HSE06 run on SnTaSe₂ [P6̄m2] finished: conventional cell volume (4 atoms) = 93.59 Å³
MS1 run on Ge₂HfZrO₆ [Pm] finished: conventional cell volume = 142.8 Å³, number of atoms in the cell = 10, volume per atom = 14.28 Å³
r²SCAN+rVV10 run on Bi₅TiY₃ [P6₃/mcm] finished: conventional cell volume (18 atoms) = 486.5 Å³
PBEsol run on MoBC [P6̄m2] finished: conventional cell volume = 25.26 Å³, number of atoms in the cell = 3
PBEsol run on Ru₄Zr₂HfGe₄ [Immm] finished: conventional cell volume (Z = 2) = 355.7 Å³
r²SCAN+rVV10 run on La6Sb3TeSe2 [C2/m] finished: conventional cell volume (Z = 2) = 777.1 Å³
r2SCAN run on Ir₃W [Pm3̄m] finished: conventional cell volume = 57.94 Å³, number of atoms in the cell = 4
r2SCAN run on Al₂Co₇La₃ [R3̄m] finished: conventional cell volume (hexagonal axes) = 587.5 Å³, number of formula units Z = 3, volume per atom = 16.32 Å³
PET-OMat-S (machine-learned potential) run on Sc3MnNi6Cu6 [R3] finished: conventional cell volume (hexagonal axes) = 637.9 Å³, number of formula units Z = 3
r2SCAN run on PtIr₃Sr₄Si₄ [I4̄2m] finished: conventional cell volume (24 atoms) = 592.3 Å³
r²SCAN+rVV10 run on B7O6N3 [Cm] finished: conventional cell volume = 297.3 Å³, number of atoms in the cell = 32, volume per atom = 9.290 Å³
PBE+D3 run on chalcopyrite AgAlS2 [I-42d] finished: conventional cell volume = 333.1 Å³, number of formula units Z = 4
vdW-DF2 run on Pb2Sn2Se2TeS [Cm] finished: conventional cell volume = 537.6 Å³, number of atoms in the cell = 16
PET-OMAD-S (machine-learned potential) run on AlAuCaSr [Amm2] finished: conventional cell volume = 226.4 Å³, number of formula units Z = 2
r²SCAN+rVV10 run on TiAg₂S₃ [P31m] finished: conventional cell volume (Z = 2) = 235.2 Å³
HSE06 run on ZrGa2Al [P4/mmm] finished: conventional cell volume (Z = 1) = 68.37 Å³